Simulation summary

TaCo2B2 (space group #139) | DFT (r2SCAN) | Drude plasma energy ħΩ_p: 5.50 eV | RMS Fermi velocity: 4.75 ×10⁵ m/s | bulk resistivity × electron mean free path: 8.42 ×10⁻¹⁶ Ω m² | minimum plasma frequency: 4.45 eV | highest plasma frequency ω_p in any direction: 7.16 eV | resistivity scaling figure of merit ρλ for the best axis: 5.54 ×10⁻¹⁶ Ω m²
Hf2Ga2Al3 (space group #12) | DFT (r2SCAN) | Drude plasma energy ħΩ_p: 4.13 eV | RMS Fermi velocity: 6.56 ×10⁵ m/s | bulk resistivity × electron mean free path: 19.6 ×10⁻¹⁶ Ω m² | minimum plasma frequency: 3.77 eV | highest plasma frequency ω_p in any direction: 4.59 eV | resistivity scaling figure of merit ρλ for the best axis: 16.1 ×10⁻¹⁶ Ω m²
Ba4SrAl6 (space group #187) | DFT (r2SCAN) | Drude plasma energy ħΩ_p: 2.35 eV | RMS Fermi velocity: 2.88 ×10⁵ m/s | bulk resistivity × electron mean free path: 29.4 ×10⁻¹⁶ Ω m² | minimum plasma frequency: 2.30 eV | highest plasma frequency ω_p in any direction: 2.44 eV | resistivity scaling figure of merit ρλ for the best axis: 26.8 ×10⁻¹⁶ Ω m²
NbMo2Se4S2 (space group R3m) | r2SCAN+rVV10 | Drude plasma energy ħΩ_p: 1.23 eV | RMS Fermi velocity: 1.95 ×10⁵ m/s | bulk resistivity × electron mean free path: 77.2 ×10⁻¹⁶ Ω m² | minimum plasma frequency: 0.34 eV | highest plasma frequency ω_p in any direction: 1.49 eV | resistivity scaling figure of merit ρλ for the best axis: 52.8 ×10⁻¹⁶ Ω m²
MgGa (space group #123) | DFT (r2SCAN) | Drude plasma energy ħΩ_p: 9.65 eV | RMS Fermi velocity: 14.5 ×10⁵ m/s | bulk resistivity × electron mean free path: 7.98 ×10⁻¹⁶ Ω m² | minimum plasma frequency: 9.21 eV | highest plasma frequency ω_p in any direction: 9.86 eV | resistivity scaling figure of merit ρλ for the best axis: 7.80 ×10⁻¹⁶ Ω m²
Zr3Fe4Ge4 (space group Immm) | DFT (r2SCAN) | Drude plasma energy ħΩ_p: 1.81 eV | RMS Fermi velocity: 2.02 ×10⁵ m/s | bulk resistivity × electron mean free path: 32.3 ×10⁻¹⁶ Ω m² | minimum plasma frequency: 1.42 eV | highest plasma frequency ω_p in any direction: 2.03 eV | resistivity scaling figure of merit ρλ for the best axis: 24.5 ×10⁻¹⁶ Ω m²
NbRe (space group #221) | DFT (r2SCAN) | Drude plasma energy ħΩ_p: 5.47 eV | RMS Fermi velocity: 9.15 ×10⁵ m/s | bulk resistivity × electron mean free path: 15.1 ×10⁻¹⁶ Ω m²
NpAl3 (space group #221) | DFT (r2SCAN) | Drude plasma energy ħΩ_p: 3.63 eV | RMS Fermi velocity: 4.49 ×10⁵ m/s | bulk resistivity × electron mean free path: 17.7 ×10⁻¹⁶ Ω m²
Ta3VRu4 (space group #47) | DFT (r2SCAN) | Drude plasma energy ħΩ_p: 3.61 eV | RMS Fermi velocity: 3.45 ×10⁵ m/s | bulk resistivity × electron mean free path: 13.8 ×10⁻¹⁶ Ω m² | minimum plasma frequency: 2.64 eV | highest plasma frequency ω_p in any direction: 4.61 eV | resistivity scaling figure of merit ρλ for the best axis: 8.29 ×10⁻¹⁶ Ω m²
Ca3IrCu (space group #59) | DFT (r2SCAN) | Drude plasma energy ħΩ_p: 2.87 eV | RMS Fermi velocity: 4.97 ×10⁵ m/s | bulk resistivity × electron mean free path: 31.3 ×10⁻¹⁶ Ω m² | minimum plasma frequency: 2.37 eV | highest plasma frequency ω_p in any direction: 3.39 eV | resistivity scaling figure of merit ρλ for the best axis: 22.7 ×10⁻¹⁶ Ω m²
Hf3Mo3As2P (space group #189) | DFT (r2SCAN) | Drude plasma energy ħΩ_p: 2.52 eV | RMS Fermi velocity: 3.37 ×10⁵ m/s | bulk resistivity × electron mean free path: 28.3 ×10⁻¹⁶ Ω m² | minimum plasma frequency: 1.90 eV | highest plasma frequency ω_p in any direction: 3.44 eV | resistivity scaling figure of merit ρλ for the best axis: 15.7 ×10⁻¹⁶ Ω m²
Mg3Ni2Ga (space group #227) | DFT (r2SCAN) | Drude plasma energy ħΩ_p: 4.21 eV | RMS Fermi velocity: 5.25 ×10⁵ m/s | bulk resistivity × electron mean free path: 15.3 ×10⁻¹⁶ Ω m²
Ti5Rh3 (space group P4/mmm) | DFT (r2SCAN) | Drude plasma energy ħΩ_p: 3.38 eV | RMS Fermi velocity: 3.12 ×10⁵ m/s | bulk resistivity × electron mean free path: 14.6 ×10⁻¹⁶ Ω m² | minimum plasma frequency: 1.73 eV | highest plasma frequency ω_p in any direction: 3.95 eV | resistivity scaling figure of merit ρλ for the best axis: 10.9 ×10⁻¹⁶ Ω m²
Nb14FePt (space group P4/mmm) | DFT (r2SCAN) | Drude plasma energy ħΩ_p: 5.73 eV | RMS Fermi velocity: 5.51 ×10⁵ m/s | bulk resistivity × electron mean free path: 8.81 ×10⁻¹⁶ Ω m² | minimum plasma frequency: 5.69 eV | highest plasma frequency ω_p in any direction: 5.75 eV | resistivity scaling figure of merit ρλ for the best axis: 8.69 ×10⁻¹⁶ Ω m²
Sc3FeRu2 (space group #123) | DFT (r2SCAN) | Drude plasma energy ħΩ_p: 3.74 eV | RMS Fermi velocity: 3.87 ×10⁵ m/s | bulk resistivity × electron mean free path: 15.7 ×10⁻¹⁶ Ω m² | minimum plasma frequency: 3.56 eV | highest plasma frequency ω_p in any direction: 3.83 eV | resistivity scaling figure of merit ρλ for the best axis: 15.1 ×10⁻¹⁶ Ω m²
Zr2IrGe2 (space group #127) | DFT (r2SCAN) | Drude plasma energy ħΩ_p: 2.15 eV | RMS Fermi velocity: 2.24 ×10⁵ m/s | bulk resistivity × electron mean free path: 27.1 ×10⁻¹⁶ Ω m² | minimum plasma frequency: 1.68 eV | highest plasma frequency ω_p in any direction: 2.87 eV | resistivity scaling figure of merit ρλ for the best axis: 17.0 ×10⁻¹⁶ Ω m²
MnIn4SnSe8 (space group #160) | r2SCAN+rVV10 | Drude plasma energy ħΩ_p: 1.69 eV | RMS Fermi velocity: 6.09 ×10⁵ m/s | bulk resistivity × electron mean free path: 108 ×10⁻¹⁶ Ω m² | minimum plasma frequency: 1.68 eV | highest plasma frequency ω_p in any direction: 1.69 eV | resistivity scaling figure of merit ρλ for the best axis: 106 ×10⁻¹⁶ Ω m²
VCo2Zn (space group #123) | DFT (r2SCAN) | Drude plasma energy ħΩ_p: 3.30 eV | RMS Fermi velocity: 2.83 ×10⁵ m/s | bulk resistivity × electron mean free path: 14.6 ×10⁻¹⁶ Ω m² | minimum plasma frequency: 3.18 eV | highest plasma frequency ω_p in any direction: 3.55 eV | resistivity scaling figure of merit ρλ for the best axis: 12.8 ×10⁻¹⁶ Ω m²
TaVRu2 (space group #123) | DFT (r2SCAN) | Drude plasma energy ħΩ_p: 5.60 eV | RMS Fermi velocity: 4.49 ×10⁵ m/s | bulk resistivity × electron mean free path: 8.03 ×10⁻¹⁶ Ω m² | minimum plasma frequency: 4.67 eV | highest plasma frequency ω_p in any direction: 6.01 eV | resistivity scaling figure of merit ρλ for the best axis: 7.10 ×10⁻¹⁶ Ω m²
ScNi4P3 (space group #123) | DFT (r2SCAN) | Drude plasma energy ħΩ_p: 4.89 eV | RMS Fermi velocity: 4.55 ×10⁵ m/s | bulk resistivity × electron mean free path: 9.69 ×10⁻¹⁶ Ω m² | minimum plasma frequency: 4.65 eV | highest plasma frequency ω_p in any direction: 5.01 eV | resistivity scaling figure of merit ρλ for the best axis: 9.14 ×10⁻¹⁶ Ω m²
EuYb2SbBr3 (space group #123) | r2SCAN+rVV10 | Drude plasma energy ħΩ_p: 0.42 eV | RMS Fermi velocity: 1.96 ×10⁵ m/s | bulk resistivity × electron mean free path: 679 ×10⁻¹⁶ Ω m² | minimum plasma frequency: 0.37 eV | highest plasma frequency ω_p in any direction: 0.52 eV | resistivity scaling figure of merit ρλ for the best axis: 499 ×10⁻¹⁶ Ω m²
V2Fe5 (space group #139) | DFT (r2SCAN) | Drude plasma energy ħΩ_p: 2.84 eV | RMS Fermi velocity: 2.49 ×10⁵ m/s | bulk resistivity × electron mean free path: 17.3 ×10⁻¹⁶ Ω m² | minimum plasma frequency: 0.91 eV | highest plasma frequency ω_p in any direction: 3.41 eV | resistivity scaling figure of merit ρλ for the best axis: 12.1 ×10⁻¹⁶ Ω m²
LaMgCu5 (space group #62) | DFT (r2SCAN) | Drude plasma energy ħΩ_p: 3.33 eV | RMS Fermi velocity: 4.22 ×10⁵ m/s | bulk resistivity × electron mean free path: 20.1 ×10⁻¹⁶ Ω m² | minimum plasma frequency: 2.91 eV | highest plasma frequency ω_p in any direction: 3.61 eV | resistivity scaling figure of merit ρλ for the best axis: 17.9 ×10⁻¹⁶ Ω m²
TiRhCu (space group #15) | DFT (r2SCAN) | Drude plasma energy ħΩ_p: 3.19 eV | RMS Fermi velocity: 3.58 ×10⁵ m/s | bulk resistivity × electron mean free path: 18.8 ×10⁻¹⁶ Ω m² | minimum plasma frequency: 2.75 eV | highest plasma frequency ω_p in any direction: 3.54 eV | resistivity scaling figure of merit ρλ for the best axis: 16.1 ×10⁻¹⁶ Ω m²
Ni5Si2 (space group #15) | DFT (r2SCAN) | Drude plasma energy ħΩ_p: 3.78 eV | RMS Fermi velocity: 3.52 ×10⁵ m/s | bulk resistivity × electron mean free path: 13.2 ×10⁻¹⁶ Ω m² | minimum plasma frequency: 3.26 eV | highest plasma frequency ω_p in any direction: 4.16 eV | resistivity scaling figure of merit ρλ for the best axis: 10.4 ×10⁻¹⁶ Ω m²
PtZnSi (space group #62) | DFT (r2SCAN) | Drude plasma energy ħΩ_p: 4.38 eV | RMS Fermi velocity: 6.23 ×10⁵ m/s | bulk resistivity × electron mean free path: 17.4 ×10⁻¹⁶ Ω m² | minimum plasma frequency: 3.72 eV | highest plasma frequency ω_p in any direction: 5.43 eV | resistivity scaling figure of merit ρλ for the best axis: 12.4 ×10⁻¹⁶ Ω m²
BaCeZn2Si2 (space group P-3m1) | DFT (r2SCAN) | Drude plasma energy ħΩ_p: 1.85 eV | RMS Fermi velocity: 2.16 ×10⁵ m/s | bulk resistivity × electron mean free path: 34.8 ×10⁻¹⁶ Ω m² | minimum plasma frequency: 0.97 eV | highest plasma frequency ω_p in any direction: 2.15 eV | resistivity scaling figure of merit ρλ for the best axis: 26.6 ×10⁻¹⁶ Ω m²
Ce2Fe12P7 (space group #174) | DFT (r2SCAN) | Drude plasma energy ħΩ_p: 0.95 eV | RMS Fermi velocity: 1.34 ×10⁵ m/s | bulk resistivity × electron mean free path: 90.8 ×10⁻¹⁶ Ω m² | minimum plasma frequency: 0.44 eV | highest plasma frequency ω_p in any direction: 1.53 eV | resistivity scaling figure of merit ρλ for the best axis: 39.2 ×10⁻¹⁶ Ω m²
PdCuAl2 (space group #123) | DFT (r2SCAN) | Drude plasma energy ħΩ_p: 7.42 eV | RMS Fermi velocity: 12.0 ×10⁵ m/s | bulk resistivity × electron mean free path: 10.9 ×10⁻¹⁶ Ω m² | minimum plasma frequency: 7.39 eV | highest plasma frequency ω_p in any direction: 7.43 eV | resistivity scaling figure of merit ρλ for the best axis: 10.8 ×10⁻¹⁶ Ω m²
MgRh2Al (space group #123) | DFT (r2SCAN) | Drude plasma energy ħΩ_p: 6.00 eV | RMS Fermi velocity: 8.42 ×10⁵ m/s | bulk resistivity × electron mean free path: 11.8 ×10⁻¹⁶ Ω m² | minimum plasma frequency: 5.54 eV | highest plasma frequency ω_p in any direction: 6.22 eV | resistivity scaling figure of merit ρλ for the best axis: 11.0 ×10⁻¹⁶ Ω m²
Sr5PtIn2 (space group #55) | DFT (r2SCAN) | Drude plasma energy ħΩ_p: 2.08 eV | RMS Fermi velocity: 3.70 ×10⁵ m/s | bulk resistivity × electron mean free path: 48.5 ×10⁻¹⁶ Ω m² | minimum plasma frequency: 1.38 eV | highest plasma frequency ω_p in any direction: 3.02 eV | resistivity scaling figure of merit ρλ for the best axis: 27.5 ×10⁻¹⁶ Ω m²
La2Ir4GaAs3 (space group #115) | DFT (r2SCAN) | Drude plasma energy ħΩ_p: 3.37 eV | RMS Fermi velocity: 3.72 ×10⁵ m/s | bulk resistivity × electron mean free path: 17.5 ×10⁻¹⁶ Ω m² | minimum plasma frequency: 2.45 eV | highest plasma frequency ω_p in any direction: 3.74 eV | resistivity scaling figure of merit ρλ for the best axis: 14.6 ×10⁻¹⁶ Ω m²